First-principles data

La3Os (Cmcm) was studied in DFT (r2SCAN), where its volume of the conventional unit cell equals 505.3 Å³ and its number of atoms in the cell equals 16.
Within DFT (r2SCAN), Ti2SiGe (C2/m) is found to have a unit cell volume of 121.9 Å³ and a number of atoms in the cell of 8.
MnPt7 (Fm-3m) was studied in DFT (r2SCAN), where its unit cell volume (32 atoms) equals 485.1 Å³ and its volume per atom equals 15.16 Å³.
NbAlCo4 (F-43m) was studied in HSEsol, where its unit cell volume (Z = 4) equals 274.4 Å³.
Within DFT (r2SCAN), Sn3Se4 (Pbam) is found to have a volume of the conventional unit cell (Z = 2) of 421.3 Å³.
Within DFT (r2SCAN), Nb6SnTe (Pm-3) is found to have a volume of the unit cell (Z = 1) of 147.5 Å³.
CrB-type vanadium monoboride (Cmcm) was studied in DFT (r2SCAN), where its conventional cell volume equals 71.91 Å³ and its number of formula units Z equals 4.
zinc gallium telluride (Ama2) was studied in PET-OMat-S (machine-learned potential), where its volume of the unit cell (Z = 4) equals 891.2 Å³.
Within rVV10, NbMo3S7Se (P3m1) is found to have a unit-cell volume (Z = 1) of 230.8 Å³.
MgICl (C2/m) was studied in r2SCAN+rVV10, where its volume of the unit cell (Z = 4) equals 340.2 Å³ and its volume per atom equals 28.35 Å³.
Rb2PtSe2 (Immm) was studied in SOGGA, where its cell volume (10 atoms) equals 283.2 Å³.
Ca2LaYAl4Si4 (C2/m) was studied in DFT-PBEsol, where its unit cell volume (24 atoms) equals 510.2 Å³.
Within PET-OMAD-S (machine-learned potential), Mg4SnSe2Te3 (R3m) is found to have a volume of the conventional unit cell (hexagonal axes, 30 atoms) of 734.5 Å³ and a volume per atom of 24.48 Å³.
Within DFT-PBE, sodium titanium disulfide (R-3m) is found to have a unit cell volume (hexagonal axes) of 218.9 Å³ and a number of formula units Z of 3.
HfZrSi2O8 (I-4m2) was studied in DFT (LDA), where its volume of the unit cell equals 254.3 Å³ and its number of formula units Z equals 2.
Within SevenNet-0 (machine-learned potential), Sc2HfS4 (Cmmm) is found to have a unit-cell volume of 278.6 Å³ and a number of formula units Z of 2.
rock-salt LiBr (Fm-3m) was studied in DFT-PBE, where its conventional cell volume equals 167.5 Å³ and its number of formula units Z equals 4.
Co2NiGa3 (P-3m1) was studied in DFT-PBEsol, where its unit cell volume equals 139.5 Å³, its number of atoms in the cell equals 12 and its volume per atom equals 11.62 Å³.
CdAs2 (I4122) was studied in DFT (r2SCAN), where its unit-cell volume (Z = 4) equals 305.4 Å³.
Ba3InS4Cl (I4/mcm) was studied in optB86b-vdW, where its cell volume equals 995.8 Å³ and its number of atoms in the cell equals 36.
Within r2SCAN+U, FeTaCl2F6 (P4/m) is found to have a volume of the conventional unit cell (Z = 1) of 263.8 Å³ and a volume per atom of 26.38 Å³.
Within DFT-PBE, PtPdGeSi (Pm) is found to have a unit cell volume of 129.3 Å³ and a number of formula units Z of 2.
PbSn2GeTe4 (R3m) was studied in r2SCAN+rVV10, where its volume of the conventional unit cell (hexagonal axes, 24 atoms) equals 749.8 Å³ and its volume per atom equals 31.24 Å³.
K3AuO2 (Ibam) was studied in DFT (LDA), where its volume of the unit cell (Z = 4) equals 450.1 Å³.
Within DFT-PBEsol, RhCo3Ni (Imm2) is found to have a cell volume V (Z = 2) of 111.5 Å³.
Within DFT-PBEsol, SiO2 (C2/c) is found to have a cell volume V of 365.7 Å³, a number of atoms in the cell of 24 and a volume per atom of 15.24 Å³.
NaLiBa2Ca4N2 (Amm2) was studied in PET-OMAD-S (machine-learned potential), where its volume of the unit cell equals 647.3 Å³ and its number of formula units Z equals 2.
Within DFT (r2SCAN), titanium orthosilicate (I4_1/a) is found to have a volume of the unit cell of 212.6 Å³ and a number of atoms in the cell of 24.
Within MACE-MPA-0+D3(BJ) (machine-learned potential), LiO3Br (R3m) is found to have a unit cell volume (hexagonal axes, 15 atoms) of 248.7 Å³.
Within DFT (r2SCAN), Nb3V3CoRh (R3) is found to have a volume of the unit cell (hexagonal axes, 24 atoms) of 354.6 Å³.
SrAu2Zn2 (Fmmm) was studied in BEEF-vdW, where its unit cell volume (Z = 4) equals 457.6 Å³.
CdHg5Te6 (P1) was studied in PET-OMAD-S (machine-learned potential), where its volume of the conventional unit cell equals 359.3 Å³ and its number of formula units Z equals 1.